First-principles data

Sc2S3 (space group C2/m), at 600 K | r2SCAN meta-GGA | lattice thermal conductivity 2.7 W/(m K) | isotopically pure lattice thermal conductivity 2.7 W/(m K) | lattice thermal conductivity in 100 nm grains 2.1 W/(m K) | lattice thermal diffusivity 1.4 mm²/s | isochoric heat capacity 1.89 MJ/(m³ K) | heat capacity weighted anharmonic linewidth percent of frequency 3.2
RbLi3TiS4 (space group P-1, no. 2) | HSEsol | volume 21.5 Å³/atom
orthorhombic Ba5Sb4(100)/cubic CdO(100) junction | r2SCAN+rVV10 | work of separation 1.05 J/m² | shortest distance across 2.18 Å
In3Ga3Sb2P4 (space group Cm, no. 8), -1.6% biaxial strain in the (001) plane | CHGNet 0.3.0+D3(BJ) (machine-learned potential) | volume 24.5 Å³/atom
Sb occupying the Si site at the junction of C49 TiSi2(010) with Si(001), 1.69×10¹⁴ per cm² | HSE06 hybrid DFT (remark: the contact is strongly strained; the reference site may not be converged; a lone dopant may differ; an idealized interface; the same calculation in r2SCAN failed its lab check) | segregation energy (from the interior of Si) -1.15 eV | segregation energy (from the interior of C49-TiSi2) -1.99 eV | partition energy (inside C49-TiSi2 less inside Si) 0.84 eV
TiPtHg (space group P4/nmm, no. 129), +3.6% shear strain between [100] and [001] | PBEsol+DMFT | largest lasting moment of a d shell in the paramagnet 0.231 μB | largest instantaneous moment of a d shell 1.626 μB | mass enhancement of the quasiparticles 1.186
ZrTi3As2 (space group I4mm, no. 107) | r2SCAN+rVV10 | bulk modulus 147 GPa
MgHgS2 (space group Cm) | r2SCAN meta-GGA | vibrational free energy (50 K) 35 meV/atom | vibrational free energy (100 K) 29 meV/atom | vibrational free energy (200 K) 8 meV/atom | vibrational free energy (298 K) -24 meV/atom | vibrational free energy (600 K) -162 meV/atom | vibrational free energy (1000 K) -404 meV/atom
GeTe2 (space group I-42d, no. 122) | HSE06 with spin–orbit coupling | undoped Seebeck coefficient (600 K) -48 μV/K | undoped Seebeck coefficient (900 K) -46 μV/K
PtZnSi (space group Pnma) | r2SCAN meta-GGA | states at the Fermi level per eV per atom of its element (Pt 5d) 0.16 | states at the Fermi level per eV per atom of its element (Zn 3d) 0.010 | states at the Fermi level per eV per atom of its element (Si 3p) 0.23
Fm-3m ThO2(111) on R-3m TlErS2(0001) | r2SCAN+rVV10 with HSE06 band edges (remark: 4f levels left out) | valence offset (film less substrate) -2.56 eV | conduction offset (film less substrate) 1.66 eV
AgAlTeSe (space group I212121), Sr on Ag's site, in the growth that favours it most | r2SCAN+rVV10 with HSE06 band edges | formation energy with Fermi level at valence band top (charge +1) 0.49 eV | formation energy with Fermi level at valence band top (charge 0) 2.53 eV | formation energy with Fermi level at valence band top (charge -1) 5.04 eV
CuFe2Ti3(PO4)6 (space group P1, no. 1) | r2SCAN+U | electrons per atom (filled shells, Cu 3d) 9.1 | band centre from the valence band top (filled shells, Cu 3d) -2.24 eV | electrons per atom (filled shells, Fe 3d) 6.1 | band centre from the valence band top (filled shells, Fe 3d) -3.83 eV | electrons per atom (filled shells, Ti 3d) 1.9 | band centre from the valence band top (filled shells, Ti 3d) -5.68 eV
Ta6NbMo5 (space group Cmmm, no. 65) | r2SCAN meta-GGA | elastic constant (C44) 51.2 GPa | elastic constant (C55) 44.1 GPa | elastic constant (C66) 92.3 GPa
Hg3ZrS2F6 (space group P-3m1, no. 164) | r2SCAN shifted to the HSE06 gap | onset of direct absorption at 1 per μm 5.13 eV | computed onset above band gap 0.28 eV | onset of direct absorption at 10 per μm 5.53 eV | direct absorption at 589 nm 0.00 per μm | efficiency of an ideal solar cell 0.5 μm thick by direct absorption 0.0 %
Ti2Ta2C3 (space group R-3m, no. 166), spin-orbit: if heavy | Ziman's formula (on r2SCAN's electron-phonon coupling, with PBEsol's spin-orbit correction) | rise of the phonon-limited resistivity with temperature at 300 K 0.487 % per K